{"formula": "Ca₃As₂ (calcium arsenide)", "sg": "P4̄m2, No. 115", "xc": "r2SCAN+rVV10", "ρ_calc [g/cm^3]": 3.23, "energy relative to competing phases [meV per atom]": 82, "atomisation energy per atom [eV atom⁻¹]": 3.85, "experimental value": "Ca3As2 (phase not stated): density 3.031 g/cm³ (298 K)"}